First-principles data

## SrMn2Si2 (P4mm)
DFT (PBE) results
remark: another spin order may be lower
magnetic moment per formula unit: 4.42 μB

## B4SeS3 (R3m)
r²SCAN+rVV10 results
magnetic moment per formula unit: 0.00 μB

## MgTiPt2 (Fm-3m)
DFT (PBEsol) results
magnetic moment per formula unit: 0.00 μB

## BiInF8 (I4/m)
HSE06+D3 results
magnetic moment per formula unit: 0.00 μB

## SrSn2As2 (R-3m)
r2SCAN meta-GGA results
magnetic moment per formula unit: 0.00 μB

## TiNi8 (I4/mmm)
r2SCAN meta-GGA results
magnetic moment per formula unit: 3.31 μB

## LiLa2BiO6 (P2_1/c)
HSE06 hybrid DFT results
magnetic moment per formula unit: 0.00 μB

## Na2MnSbCl (P4/nmm)
r²SCAN+rVV10 results
magnetic moment per formula unit: 0.00 μB

## Ni2ScRuO6 (R3)
r²SCAN+U results
magnetic moment per formula unit: 1.0 μB

## Rb3YF6 (R-3)
r2SCAN meta-GGA results
magnetic moment per formula unit: 0.00 μB

## Ba3Cu2ZnAs3 (P-62m)
DFT (PBE) results
magnetic moment per formula unit: 0.95 μB

## Zn2Fe2S5 (P1)
r2SCAN meta-GGA results
magnetic moment per formula unit: 0.00 μB